Computed values

crystal	space group	system	theory	electronic heat capacity coefficient γ [mJ/(mol K²)]
HfRuIrTl	F-43m	-	PBEsol+DMFT	1.248
ScNb3C2P2	P3m1	+1% [1-100] uniaxial strain	PBEsol+DMFT	4.624
ZnNiH3	Pm-3m	-	PBEsol+DMFT	2.925
Ti3VRu2Si4	Amm2	+1.5% [010] uniaxial strain	PBEsol+DMFT	33.70